DFT results

Calculations on As1 Mn1 O4 [C2/c] (element: Mg) with the filling of voids (a learned potential's choice of filling) yield an inserted Mg per f.u. of 0.5.